Compound & Symmetry & Method & Result \\
\hline
In4BP5 & No. 119 & PBEsol & volume of the unit cell 443.4 Å³; number of formula units Z 2 \\
TiCo6Al5 & No. 65 & HSE06 & volume of the unit cell 272.4 Å³; number of atoms in the cell 24; volume per atom 11.35 Å³ \\